compound & symmetry & theory & result \\
\hline
LaCoGa6 & P4/mmm & PET-OMat-S (machine-learned potential) & unit cell volume (8 atoms) 148.7 Å³ \\
NaGd(SeO$_{4}$)$_{2}$ & P$\bar{1}$ & DFT-r2SCAN & cell volume V (24 atoms) 325.4 Å³; volume per atom 13.56 Å³ \\
Sc3Se4 & I4132 & r²SCAN+rVV10 & unit cell volume (Z = 8) 1271 Å³ \\
ZrNb$_{2}$WC$_{4}$ & R3m & r²SCAN+rVV10 & conventional cell volume (hexagonal axes, Z = 3) 271.9 Å³ \\
La$_{4}$Ga$_{3}$FeO$_{12}$ & P$\bar{1}$ & DFT-PBEsol & volume of the conventional unit cell 236.5 Å³; number of atoms in the cell 20 \\
B2 AuZn & - & DFT-PBEsol & cell volume V (2 atoms) 30.62 Å³; volume per atom 15.31 Å³ \\
Co$_{4}$Ni & Immm & PET-OMat-S (machine-learned potential) & conventional cell volume 108.3 Å³; number of formula units Z 2; volume per atom 10.83 Å³ \\
alpha-silicon nitride & - & SevenNet-0+D3(BJ) (machine-learned potential) & volume of the conventional unit cell (Z = 4) 293.6 Å³ \\
MgSnSe$_{2}$ & P4/nmm & r²SCAN+rVV10 & unit cell volume (8 atoms) 230.8 Å³ \\
LaIrZnSnSi & P4/nmm & DFT-r2SCAN & unit cell volume (10 atoms) 205.8 Å³ \\
RuPt & P$\bar{6}$m2 & rev-vdW-DF2 & unit-cell volume (Z = 1) 29.35 Å³; volume per atom 14.67 Å³ \\
PrAlH$_{6}$ & R$\bar{3}$m & MACE-MPA-0 (machine-learned potential) & cell volume (hexagonal axes, Z = 3) 228.2 Å³ \\
Ag9InSnBi & P3m1 & DFT-PBE & volume of the conventional unit cell 238.7 Å³; number of formula units Z 1 \\
SrYCd$_{4}$ & I$\bar{4}$m2 & DFT-PBEsol & unit cell volume 327.3 Å³; number of atoms in the cell 12; volume per atom 27.27 Å³ \\
In4PAs2Sb & R3m & PET-OMat-S (machine-learned potential) & volume of the conventional unit cell (hexagonal axes) 731.9 Å³; number of formula units Z 3 \\
clausthalite (lead selenide) & - & SevenNet-0 (machine-learned potential) & unit cell volume 241.0 Å³; number of atoms in the cell 8 \\
NpNi$_{4}$Si & Cmmm & DFT-r2SCAN & unit cell volume 160.9 Å³; number of formula units Z 2; volume per atom 13.41 Å³ \\
SnMo2O5 & C2/c & r²SCAN+rVV10 & cell volume 851.2 Å³; number of atoms in the cell 64 \\
Rb$_{4}$HgP$_{2}$ & R$\bar{3}$m & BEEF-vdW & cell volume V (hexagonal axes) 889.1 Å³; number of atoms in the cell 21 \\
Ti$_{3}$Si & Cmcm & DFT-r2SCAN & unit cell volume (Z = 4) 248.8 Å³ \\
Sc$_{6}$Ta$_{3}$C$_{8}$ & P$\bar{3}$1m & DFT-r2SCAN & unit cell volume (Z = 1) 216.9 Å³ \\
Y$_{5}$Co$_{2}$Au$_{2}$ & P$\bar{1}$ & DFT-r2SCAN & unit cell volume 416.9 Å³; number of atoms in the cell 18 \\
LaBi$_{3}$Ge$_{3}$Se$_{3}$S$_{9}$ & Cc & DFT-r2SCAN & conventional cell volume 1926 Å³; number of atoms in the cell 76 \\
Hf$_{3}$CN$_{2}$ & Immm & DFT-PBE & conventional cell volume (Z = 2) 143.6 Å³ \\